KTl4F12 in Im-3 was studied in r²SCAN, where its N(E<sub>F</sub>) including spin-orbit coupling equals 0.07 per eV per atom.

Within r2SCAN + SOC, holes in the valence band of Cs<sub>2</sub>Se<sub>3</sub> in Cmc2<sub>1</sub>, No. 36 (remark: The undoped crystal's own electrons and holes change the coefficient by 10 μV/K or more up to 10¹⁹ per cm³ at 900 K, and the second set's often at heavier doping and lower temperature too. Those values, of which some even have their sign reversed, hang on the gap, and on giving electrons and holes the same relaxation time. r2SCAN usually makes a gap too narrow. HSE06 gives these bands a gap of 1.63 eV) is found to have a maximum power factor divided by relaxation time at 300 K of 6.8 ×10¹⁰ W/(m K² s), a maximum power factor divided by relaxation time at 600 K of 8.0 ×10¹⁰ W/(m K² s) and a maximum power factor divided by relaxation time at 900 K of 7.1 ×10¹⁰ W/(m K² s).